- F-43m CdS(110) on R3m BaTiO3(11-20): r2SCAN+rVV10 with HSE06 band edges valence band offset (CdS relative to BaTiO3) 1.36 eV, conduction band offset (CdS relative to BaTiO3) -0.199 eV
- SrTe (100) [Fm-3m] covered by SrN2O6 (100) [Pa-3]: r2SCAN+rVV10 with HSE06 band edges valence band offset (SrN2O6 relative to SrTe) -5.00 eV, conduction band offset (SrN2O6 relative to SrTe) -1.42 eV
- Cu3VSe4 (110) [P-43m] covered by BeTe (110) [F-43m]: r2SCAN+rVV10 with HSE06 band edges valence band offset (BeTe relative to Cu3VSe4) 0.157 eV, conduction band offset (BeTe relative to Cu3VSe4) 0.844 eV
- Cs2O (0001) [R-3m] covered by Ag2GeS3 (100) [Cmc2_1]: r2SCAN+rVV10 with HSE06 band edges valence band offset (Ag2GeS3 relative to Cs2O) -1.20 eV, conduction band offset (Ag2GeS3 relative to Cs2O) -1.84 eV
- P63/mmc InGaO3(0001) on Fd-3m Si(111): r2SCAN+rVV10 with HSE06 band edges valence band offset (InGaO3 relative to Si) -2.92 eV, conduction band offset (InGaO3 relative to Si) -0.742 eV
- GdNbO4 (010) [C2/c] covered by Ta2O5 (111) [C2/c]: r2SCAN+rVV10 with HSE06 band edges (remark: 4f levels left out) valence band offset (Ta2O5 relative to GdNbO4) 0.95 eV, conduction band offset (Ta2O5 relative to GdNbO4) 0.45 eV
- Ga2O3 (100) [C2/m] covered by ZrSiO4 (110) [I4_1/amd]: r2SCAN+rVV10 with HSE06 band edges valence band offset (ZrSiO4 relative to Ga2O3) -1.31 eV, conduction band offset (ZrSiO4 relative to Ga2O3) 1.01 eV
- ZnTe (110) [F-43m] covered by BaSe3 (100) [P-42_1m], lattice match 3: r2SCAN+rVV10 with HSE06 band edges valence band offset (BaSe3 relative to ZnTe) -0.669 eV, conduction band offset (BaSe3 relative to ZnTe) -0.845 eV
- MgB7 (011) [Imma] covered by SiO2 (10-10) [P3_221]: r2SCAN+rVV10 with HSE06 band edges valence band offset (SiO2 relative to MgB7) -3.40 eV, conduction band offset (SiO2 relative to MgB7) 2.31 eV
- AlSb (110) [F-43m] covered by GaSb (110) [F-43m]: r2SCAN+rVV10 with dielectric-dependent hybrid r2SCAN band edges valence band offset (GaSb relative to AlSb) 0.54 eV; vs lab value: the interface of GaSb with AlSb: valence band offset 0.4 eV (GaSb's edge is the higher, 300 K)
- Cu3TaS4 (100) [P-43m] covered by K2Se3 (010) [Cmc2_1]: r2SCAN+rVV10 with HSE06 band edges valence band offset (K2Se3 relative to Cu3TaS4) 0.79 eV, conduction band offset (K2Se3 relative to Cu3TaS4) -0.57 eV
- P63mc GaN(10-10) on P-31m CaSb2O6(11-20), fit 2: r2SCAN+rVV10 with HSE06 band edges valence band offset (GaN relative to CaSb2O6) 1.91 eV, conduction band offset (GaN relative to CaSb2O6) 0.307 eV
- F-43m AgI(110) on P-4m2 HgCdTe2(100) [zincblende (110)], fit 4: r2SCAN+rVV10 (remark: this method missed its lab check) valence band offset (AgI relative to HgCdTe2) -0.03 eV, conduction band offset (AgI relative to HgCdTe2) 1.47 eV
- Pbcm CaNb2O4(010) on Pbcn MgNb2O6(100): r2SCAN+rVV10 with HSE06 band edges valence band offset (CaNb2O4 relative to MgNb2O6) 4.78 eV, conduction band offset (CaNb2O4 relative to MgNb2O6) 1.69 eV
- AlN (10-10) [P6_3mc] covered by SnTe (100) [Fm-3m]: r2SCAN+rVV10 with HSE06 band edges valence band offset (SnTe relative to AlN) 2.73 eV, conduction band offset (SnTe relative to AlN) -2.66 eV
- CaCrO4 (100) [I4_1/amd] covered by Bi2Se3 (0001) [R-3m]: r2SCAN+rVV10 with HSE06 band edges valence band offset (Bi2Se3 relative to CaCrO4) 2.68 eV, conduction band offset (Bi2Se3 relative to CaCrO4) -0.662 eV
- AgLaOS (001) [P4/nmm] covered by SiSe2 (010) [Ibam], lattice match 2: r2SCAN+rVV10 with HSE06 band edges valence band offset (SiSe2 relative to AgLaOS) -1.86 eV, conduction band offset (SiSe2 relative to AgLaOS) -1.59 eV
- R-3m Sr3P2O8(01-12) on Cmce BaSiN2(010): r2SCAN+rVV10 with HSE06 band edges valence band offset (Sr3P2O8 relative to BaSiN2) -4.01 eV, conduction band offset (Sr3P2O8 relative to BaSiN2) -0.61 eV
- CuAlS2 (101) [I-42d] covered by InGaN2 (100) [Pmc2_1] [wurtzite (11-20)]: r2SCAN+rVV10 with HSE06 band edges valence band offset (InGaN2 relative to CuAlS2) 0.21 eV, conduction band offset (InGaN2 relative to CuAlS2) -1.33 eV
- Pbcm PbO(100) on P42/mnm SnO2(100), fit 2: r2SCAN+rVV10 with HSE06 band edges valence band offset (PbO relative to SnO2) 2.60 eV, conduction band offset (PbO relative to SnO2) 2.65 eV
- HfSe2 (0001) [P-3m1] covered by Rb2Se (111) [Fm-3m]: r2SCAN+rVV10 with HSE06 band edges valence band offset (Rb2Se relative to HfSe2) 0.43 eV, conduction band offset (Rb2Se relative to HfSe2) 2.06 eV
- Te (10-10) [P3_121] covered by SrZrO3 (010) [Pnma]: r2SCAN+rVV10 with HSE06 band edges valence band offset (SrZrO3 relative to Te) -2.35 eV, conduction band offset (SrZrO3 relative to Te) 2.54 eV
- PbBrF (001) [P4/nmm] covered by CuCrO2 (1-102) [R-3m]: r2SCAN+rVV10 with HSE06 band edges valence band offset (CuCrO2 relative to PbBrF) 2.16 eV
- P212121 ZnO2H2(010) on P-3m1 HfS2(0001): r2SCAN+rVV10 with HSE06 band edges valence band offset (ZnO2H2 relative to HfS2) -0.592 eV, conduction band offset (ZnO2H2 relative to HfS2) 2.48 eV
- Fm-3m SrSe(100) on P4/nmm BaHBr(001): r2SCAN+rVV10 with HSE06 band edges valence band offset (SrSe relative to BaHBr) 0.624 eV, conduction band offset (SrSe relative to BaHBr) -0.516 eV
- LaOF (100) [P4/nmm] covered by AgAlO2 (10-10) [P6_3/mmc]: r2SCAN+rVV10 with HSE06 band edges valence band offset (AgAlO2 relative to LaOF) -0.37 eV, conduction band offset (AgAlO2 relative to LaOF) -3.89 eV
- SrZrO3 (100) [Pm-3m] covered by LiCl (100) [Fm-3m]: r2SCAN+rVV10 with HSE06 band edges valence band offset (LiCl relative to SrZrO3) -0.629 eV, conduction band offset (LiCl relative to SrZrO3) 2.42 eV
- I-42d AgGaSe2(110) on I-42d CdGeAs2(110): r2SCAN+rVV10 with dielectric-dependent hybrid r2SCAN band edges (remark: not checked against measurements) valence band offset (AgGaSe2 relative to CdGeAs2) -0.72 eV, conduction band offset (AgGaSe2 relative to CdGeAs2) 0.43 eV
- I-42d MgGeAs2(101) on I-42d CuInSe2(101), fit 2: r2SCAN+rVV10 with dielectric-dependent hybrid r2SCAN band edges (remark: this method missed its lab check) valence band offset (MgGeAs2 relative to CuInSe2) 0.40 eV, conduction band offset (MgGeAs2 relative to CuInSe2) 1.31 eV
- CuAlSe2 (110) [I-42d] covered by SnO (001) [P4/nmm]: r2SCAN+rVV10 with HSE06 band edges valence band offset (SnO relative to CuAlSe2) 0.63 eV, conduction band offset (SnO relative to CuAlSe2) -1.44 eV
- Ge (110) [Fd-3m] covered by PbTe (110) [Fm-3m], lattice match 2: r2SCAN+rVV10 with HSE06 band edges valence band offset (PbTe relative to Ge) -0.617 eV, conduction band offset (PbTe relative to Ge) -0.903 eV; vs lab value: the interface of Ge with PbTe: valence band offset 0.35 eV (Ge's edge is the higher, (100) face, amorphous Ge on PbTe(100), photoemission)
- RbLaSe2 (0001) [R-3m] covered by BN (0001) [P6_3/mmc]: r2SCAN+rVV10 with HSE06 band edges valence band offset (BN relative to RbLaSe2) -3.75 eV, conduction band offset (BN relative to RbLaSe2) -1.11 eV